First-principles data

When Fe3Al2 [Fdd2] is calculated with PBEsol+DMFT, the Sommerfeld coefficient γ is 61.80 mJ/(mol K²).